{"formula": "tetragonal Cs₂PaO₄", "sg": "I4/mmm, No. 139", "xc": "HSE06 hybrid DFT", "magnitude of the largest O magnetic moment within atomic spheres [μ_B]": 0.30, "magnitude of the largest Pa magnetic moment within atomic spheres [μ_B]": 0.12}
{"formula": "In2Se3-tet/WTe₂ bilayer", "xc": "r2SCAN+rVV10 with HSE06 band edges", "remark": "this method failed a lab check: barrier for holes", "valence band offset (WTe₂ relative to In₂Se₃-tet) [eV]": 0.710}